Computed values

Ti4P3 in I-43d
functional: DFT-r2SCAN
conventional cell volume: 407.1 Å³
number of formula units Z: 4

orthorhombic ScCoGeC in Pmc2$_{1}$
functional: DFT-PBEsol
conventional cell volume (Z = 6): 333.0 Å³

Ag5Br2F5 in P-1
functional: DFT-r2SCAN
conventional cell volume: 211.6 Å³
number of formula units Z: 1
volume per atom: 17.63 Å³

monoclinic RbHSe (rubidium hydroselenide) in P2$_{1}$/m
functional: DFT-PBEsol
conventional cell volume: 168.4 Å³
number of atoms in the cell: 6